Task: estimate the MACE-MPA-0 (machine-learned potential) result for RhNiZn2 (I4/mmm, no. 139).
Answer: unit cell volume 104.5 Å³, number of formula units Z 2 and volume per atom 13.06 Å³

Task: estimate the PBE+D3 result for pyrite-type platinum diantimonide.
Answer: cell volume V (Z = 4) 271.3 Å³

Q: What does r2SCAN0 give for Cu2ZnSnSe2S2 (Pmn2_1, no. 31)?
A: The cell volume (Z = 2) is 342.5 Å³.

Q: What does rev-vdW-DF2 give for Ge2SbInTe5 (P3m1, no. 156)?
A: The unit cell volume is 266.4 Å³ and the number of formula units Z is 1.

Q: What does PBEsol give for CoRh4 (I4/m, no. 87)?
A: The unit cell volume is 129.7 Å³ and the number of formula units Z is 2.

Q: What does r2SCAN give for CSi7 (C2/m, no. 12)?
A: The cell volume is 296.4 Å³, the number of atoms in the cell is 16 and the volume per atom is 18.52 Å³.

Q: What does PET-OMat-S (machine-learned potential) give for Y3Ru2Au (P4/mmm)?
A: The unit cell volume (Z = 1) is 125.3 Å³ and the volume per atom is 20.88 Å³.

Task: estimate the SevenNet-0 (machine-learned potential) result for NbMo (Cmmm).
Answer: cell volume V 68.03 Å³ and number of atoms in the cell 4

Task: estimate the N12 result for Sn2Si5C (Pm, no. 6).
Answer: unit cell volume (8 atoms) 158.3 Å³

Task: estimate the PBEsol result for Au3Pd4Sn2 (P-3m1, no. 164).
Answer: conventional cell volume (Z = 1) 177.5 Å³

Q: What does RPBE give for SnHgSe2 (P-4m2, no. 115)?
A: The unit cell volume (Z = 1) is 145.0 Å³ and the volume per atom is 36.26 Å³.

Q: What does rev-vdW-DF2 give for Zr4PdAg (Cmmm, no. 65)?
A: The unit cell volume (12 atoms) is 247.7 Å³.

Task: estimate the r2SCAN+rVV10 result for chalcopyrite AuInS2.
Answer: unit cell volume 381.1 Å³, number of atoms in the cell 16 and volume per atom 23.82 Å³

Task: estimate the MS1 result for BaSrSb2O6 (Cm, no. 8).
Answer: unit cell volume 300.4 Å³ and number of formula units Z 2

Q: What does r2SCAN+rVV10 give for CdSe (Pmmn)?
A: The unit cell volume is 367.2 Å³ and the number of atoms in the cell is 12.

Task: estimate the r2SCAN+rVV10 result for Ca2AcPaP4 (P2/m, no. 10).
Answer: cell volume (8 atoms) 206.8 Å³